Simulation summary

At the r2SCAN+U level, NaPu₂Br₆ (R3, #146) shows a total magnetic moment of 11.00 μB/formula unit.